Simulation summary

PET-OMAD-S (machine-learned potential) predicts that rock-salt CaS (Fm-3m) has a mean coefficient of linear thermal expansion at T = 300 K of 12.22 ×10⁻⁶ K⁻¹, an average Grüneisen parameter at 300 K of 1.297, an isobaric heat capacity at 300 K of 46.78 J/(mol K) and an entropy at 298.15 K of 56.82 J/(mol K). In the lab, it shows a linear thermal expansion coefficient of 14.7 10⁻⁶/K (273 to 1123 K), a heat capacity of 47.4 J/(mol K) (single crystal, 298 K) and a standard entropy of 56.5 J/(mol K) (B1, 298 K).